Computed values

Q: What does MACE-MPA-0+D3(BJ) (machine-learned potential) give for Sr₃ZnO₄ (space group Pm3̄m, No. 221)?
A: The unit cell volume (Z = 1) is 125.0 Å³ and the volume per atom is 15.62 Å³.

Task: estimate the HSE result for Ta₆W₅Co (space group Immm, No. 71).
Answer: unit cell volume 393.2 Å³, number of formula units Z 2 and volume per atom 16.38 Å³

Task: estimate the LDA result for LaGeSn (space group I4̄m2, No. 119).
Answer: unit cell volume 309.2 Å³, number of formula units Z 4 and volume per atom 25.77 Å³

Task: estimate the PET-MAD-S 1.6 (machine-learned potential) result for CuAu-ordered Ga₂AsSb (space group P4̄m2, No. 115).
Answer: unit cell volume 103.1 Å³ and number of atoms in the cell 4